When germanium antimonide (GeSb) (space group #225) is calculated with SCAN+rVV10, the V/N is 23.6 Å³ per atom.
We ran r2SCAN on Ca5P8 (space group C2/m) and found that its P–P nearest-neighbor distance is 2.15 Å and its nearest-neighbour Ca–P distance is 2.87 Å.
We ran HSE06 on interfacial Ga-site Cd in the InAs/GaSb(001) heterostructure (1.33×10¹⁴ per cm²) and found that its E_rel (Ga site, GaSb interior, main interface site = 0) is 0.04 eV, its energy on the Ga site in the fourth atomic layer of GaSb relative to the main interface site is 0.03 eV and its dopant energy on the Ga lattice site in the second GaSb atomic layer from the interface, relative to the primary interface site is 0.00 eV.
When Na2BiAuCl6 (space group #1) is calculated with r²SCAN+rVV10, the E_hull is 53 meV per atom, the cohesion energy is 3.02 eV/atom, the theoretical density is 4.17 g/cc and the ΔH_f (incl. SOC) is -1.319 eV/atom.